| crystal | space group | theory | result |
|---|---|---|---|
| orthorhombic Pt₄Ni₂CuAgAl₈ | Imm2, no. 44 | PBE | unit cell volume (32 atoms) 452.4 Å³ |
| rhombohedral Y₂MnSe₃S | R3̄m, no. 166 | PBEsol | cell volume V (hexagonal axes, 42 atoms) 1079 Å³ |
| CaAl2Si2-type BaMg2As2 | P-3m1 | LDA | cell volume V 129.7 Å³; number of atoms in the cell 5 |
| rhombohedral Li₃PS₄ | R3c, no. 161 | r2SCAN | conventional cell volume (hexagonal axes) 934.6 Å³; number of formula units Z 6 |
| tetragonal SrMg₂SnGe | I4mm, no. 107 | r2SCAN | unit cell volume (30 atoms) 769.0 Å³ |
| orthorhombic CrPaO₄ | Pbcn, no. 60 | r²SCAN+U | volume of the unit cell 299.3 Å³; number of formula units Z 4 |
| tetragonal Mo₂Ni | I4/mcm, no. 140 | PBEsol | unit cell volume (Z = 4) 164.7 Å³ |
| orthorhombic In₅As₃S₃ | Pmm2, no. 25 | HSE06 | unit cell volume (Z = 1) 317.0 Å³; volume per atom 28.82 Å³ |